Simulation summary

orthorhombic LaMgIrZn2 (Imm2, #44) | r²SCAN | states at the Fermi level: 0.43 per eV per atom
rhombohedral TiTa4S10 (R3m, #160) | r²SCAN+rVV10 | states at the Fermi level: 0.55 per eV per atom
tetragonal YNb2Fe2 (I4/mmm, #139) | r²SCAN | states at the Fermi level: 0.55 per eV per atom
orthorhombic La2Pd6Si (Immm, #71) | r²SCAN | states at the Fermi level: 0.24 per eV per atom
orthorhombic ScPTe (Pmmn, #59) | r²SCAN+rVV10 | states at the Fermi level: 0.34 per eV per atom
tetragonal BaMg9Zn2 (I4_1/amd, #141) | r²SCAN | states at the Fermi level: 0.35 per eV per atom
tetragonal YPtAl6 (P4/mmm, #123) | r²SCAN | states at the Fermi level: 0.20 per eV per atom
rhombohedral Ca2Ni6SiB (R-3m, #166) | r²SCAN | states at the Fermi level: 0.45 per eV per atom
Mg2TiSn (P4/mmm) | r²SCAN | states at the Fermi level: 0.27 per eV per atom
tetragonal Fr3Cu2Cl6 (I4/mmm, #139) | r²SCAN+rVV10 | states at the Fermi level: 0.13 per eV per atom
tetragonal SrY4Ag5 (P4/mmm, #123) | r²SCAN | states at the Fermi level: 0.62 per eV per atom
Ba2AuGa7 (P-4m2) | r²SCAN | states at the Fermi level: 0.35 per eV per atom